First-principles data

Gd2YMg3Pd2Au in Amm2 was studied in r²SCAN, where its plasma energy equals 2.46 eV, its square root of the mean-square Fermi velocity equals 2.69 ×10⁵ m/s, its ρλ equals 24.0 ×10⁻¹⁶ Ω m², its ħω_p,min equals 2.07 eV, its maximum Drude plasma frequency equals 2.86 eV and its ρλ product along the best axis equals 18.2 ×10⁻¹⁶ Ω m².
BaBiAsO6 in P312 was studied in r²SCAN, where its G equals 40.1 GPa, its E equals 106 GPa, its ν equals 0.31, its calculated density equals 6.15 g/cm^3, its bulk modulus (K) equals 88.2 GPa and its A^U equals 1.2.
RuPdZn<sub>2</sub> in Fm-3m was studied in SCAN, where its atomic volume equals 13.4 Å3/atom.
Within r²SCAN, CsLa(CO<sub>3</sub>)<sub>2</sub> in C2/c is found to have an E(VB) − E(VB−1) of 0.08 eV.
Within r²SCAN, L21 AgAuZn<sub>2</sub> is found to have an absorptive part of the interband relative permittivity at 0.5 eV of 65, an absorptive part of the interband relative permittivity at 0.75 eV of 16, an absorptive part of the interband relative permittivity at 1 eV of 6.0, an absorptive part of the interband relative permittivity at 1.25 eV of 3.0, an absorptive part of the interband relative permittivity at 1.5 eV of 1.7 and an absorptive part of the interband relative permittivity at 2 eV of 0.91.
Within HSE06, HoB<sub>2</sub>C<sub>2</sub> in P4/mbm is found to have an undoped electrical conductivity over relaxation time at 300 K of 630 ×10¹⁸ per Ω m s, an undoped electrical conductivity over relaxation time at 600 K of 630 ×10¹⁸ per Ω m s and an undoped electrical conductivity over relaxation time at 900 K of 620 ×10¹⁸ per Ω m s.
Within r²SCAN, Mg2RhIrO6 in R3 is found to have an atomic volume of 10.3 Å3/atom.
ScIn<sub>4</sub>N<sub>5</sub> in Cm was studied in r2SCAN+D3(BJ)-ATM (remark: doubtful), where its harmonic mean of the directional hole effective masses equals 0.369 m0.
Within r²SCAN, ScHf<sub>2</sub>NbN<sub>4</sub> in P2/m is found to have an elastic constant C<sub>11</sub> of 469 GPa, an elastic constant C<sub>12</sub> of 143 GPa, an elastic constant C<sub>13</sub> of 177 GPa, an elastic constant C<sub>22</sub> of 491 GPa, an elastic constant C<sub>23</sub> of 179 GPa and an elastic constant C<sub>33</sub> of 451 GPa.
a Mg<sub>2</sub>Au contact on InP(001) was studied in r2SCAN with HSE06 band edges (remark: this method failed its lab check), where its n-type Schottky barrier equals 0.24 eV and its p-type Schottky barrier equals 1.10 eV.
Within r²SCAN, Ag<sub>4</sub>TeSe<sub>5</sub> in I4/m is found to have a F<sub>vib</sub>(50 K) of 17 meV per atom, a F<sub>vib</sub>(100 K) of 9 meV per atom, a F<sub>vib</sub>(200 K) of -22 meV per atom, a F<sub>vib</sub>(298 K) of -64 meV per atom, a F<sub>vib</sub>(600 K) of -239 meV per atom and a F<sub>vib</sub>(1000 K) of -531 meV per atom.
The Sn self-interstitial in pyrite-type tin dioxide (under the most favorable growth conditions for the defect) was studied in r2SCAN with HSE06 band edges, where its defect formation energy of the 0 charge state for E<sub>F</sub> at the valence band edge equals 4.57 eV.